Simulation summary

GAM run on tantalum titanium carbide Ta5Ti3C4 (#8) finished: unit cell volume (24 atoms) = 319.3 Å³, volume per atom = 13.31 Å³